Calculated properties

[G0W0+BSE] β-C₂H₂O₄: binding energy of the lowest Q = 0 exciton = 3.128 eV, photon energy of the first optically allowed exciton resonance = 6.573 eV, BSE refractive index at 589 nm = 1.576